PBEsol+DMFT gives V3Si5C8 (P3m1, trigonal) a γ of 23.49 mJ/(mol K²).
PBEsol+DMFT gives a (100) slab of HfZrCoSi2 (I-4m2, tetragonal) (3.8 Å thin film) a γ of 16.750 mJ/(mol K²).
r²SCAN+U, quasi-harmonic to first order, at constant pressure, with the electrons' part, if any predicts that Be2Fe2GeSiO8 (R3, rhombohedral) has an isobaric heat capacity Cp at 300 K from r2SCAN with a Hubbard U correction of 231 J/(mol K).
DFT-r2SCAN predicts that Ta3Al3C (Fd-3m, cubic) has an energy above the ground-state hull of 49 meV per atom, an energy of cohesion of 6.50 eV atom⁻¹, a DOS at E_F of 0.39 per eV per atom, a bare Sommerfeld coefficient of 6.51 mJ/(mol K²), a ρ of 10.45 g/cm3 and a DFT+SOC formation energy of -0.463 eV atom⁻¹.
DFT-PBEsol gives Mo6PtRh (Pm-3, cubic) a wavenumber of the lowest-lying optical phonon at the Brillouin zone centre (negative if imaginary) of 100.1 cm^-1, a mean linear thermal expansivity at 300 K of 6.951 ppm/K, a Grüneisen constant γ at 300 K of 2.238, a C_p at 300 K of 198.00 J/(mol K) and a S(298.15 K) of 276.64 J/(mol K).
DFT-r2SCAN gives Wadsley–Roth Nb12WO33 a vibrational entropy at 50 K of 60 J/(mol K), a vibrational entropy at 100 K of 225 J/(mol K), a vibrational entropy at 200 K of 593 J/(mol K), a vibrational entropy at 298 K of 906 J/(mol K), a vibrational entropy at 600 K of 1587 J/(mol K) and a vibrational entropy at 1000 K of 2139 J/(mol K).
DFT-r2SCAN predicts that TaAl7 (Fm-3m) has an energy above the ground-state hull of 124 meV per atom, an energy of cohesion of 4.20 eV atom⁻¹, a DOS at E_F of 0.52 per eV per atom, a bare Sommerfeld coefficient of 9.84 mJ/(mol K²), a ρ of 4.80 g/cm3 and a DFT+SOC formation energy of -0.059 eV atom⁻¹.
r²SCAN+rVV10 gives Nb4PTe4 (Pbam, orthorhombic) an energy above the ground-state hull of 0.0 meV per atom, an energy of cohesion of 5.24 eV atom⁻¹, a DOS at E_F of 0.30 per eV per atom, a bare Sommerfeld coefficient of 6.39 mJ/(mol K²), a ρ of 6.46 g/cm3 and a DFT+SOC formation energy of -0.717 eV atom⁻¹.
DFT-r2SCAN gives V4C2P (Cmcm, orthorhombic) an energy above the ground-state hull of 37 meV per atom, an energy of cohesion of 6.05 eV atom⁻¹, a DOS at E_F of 0.62 per eV per atom, a bare Sommerfeld coefficient of 10.22 mJ/(mol K²) and a ρ of 5.76 g/cm3.
DFT-r2SCAN predicts that NiIr4 (I4/m, tetragonal) has an energy above the ground-state hull of 17 meV per atom, an energy of cohesion of 6.62 eV atom⁻¹, a DOS at E_F of 1.01 per eV per atom, a bare Sommerfeld coefficient of 11.95 mJ/(mol K²), a ρ of 20.23 g/cm3 and a DFT+SOC formation energy of -0.001 eV atom⁻¹.
DFT-r2SCAN predicts that Ba3GaO4F (I4/mcm) has a molar heat capacity at constant volume at 50 K of 60.3 J/(mol K), a molar heat capacity at constant volume at 100 K of 118.8 J/(mol K), a molar heat capacity at constant volume at 200 K of 172.8 J/(mol K), a molar heat capacity at constant volume at 298 K of 195.3 J/(mol K), a molar heat capacity at constant volume at 600 K of 216.0 J/(mol K) and a molar heat capacity at constant volume at 1000 K of 221.4 J/(mol K).
DFT-r2SCAN gives RhIr2Zn5 (I4/mmm, tetragonal) an energy above the ground-state hull of 23 meV per atom, an energy of cohesion of 3.69 eV atom⁻¹, a DOS at E_F of 0.29 per eV per atom, a bare Sommerfeld coefficient of 5.36 mJ/(mol K²), a ρ of 12.55 g/cm3 and a DFT+SOC formation energy of -0.303 eV atom⁻¹.
DFT-r2SCAN predicts that ZnMnSe2 (P3m1, trigonal) has a vibrational entropy at 50 K of 20.8 J/(mol K), a vibrational entropy at 100 K of 56.0 J/(mol K), a vibrational entropy at 200 K of 111.2 J/(mol K), a vibrational entropy at 298 K of 148.0 J/(mol K), a vibrational entropy at 600 K of 215.6 J/(mol K) and a vibrational entropy at 1000 K of 266.4 J/(mol K).
DFT-r2SCAN predicts that Co3Ni4Rh2 (C2/m, monoclinic) has an energy above the ground-state hull of 20 meV per atom, an energy of cohesion of 4.85 eV atom⁻¹, a DOS at E_F of 0.83 per eV per atom, a bare Sommerfeld coefficient of 17.55 mJ/(mol K²) and a ρ of 9.90 g/cm3.
DFT-r2SCAN predicts that Ba3Zn2Sn3 (Cmcm, orthorhombic) has an energy above the ground-state hull of 78 meV per atom, an energy of cohesion of 2.96 eV atom⁻¹, a DOS at E_F of 0.51 per eV per atom, a bare Sommerfeld coefficient of 9.52 mJ/(mol K²), a ρ of 5.54 g/cm3 and a DFT+SOC formation energy of -0.612 eV atom⁻¹.
DFT-r2SCAN gives InGaRhS4 (Imma) an energy above the ground-state hull of 84 meV per atom, an energy of cohesion of 3.87 eV atom⁻¹, a DOS at E_F of 0.27 per eV per atom, a bare Sommerfeld coefficient of 4.41 mJ/(mol K²) and a ρ of 4.99 g/cm3.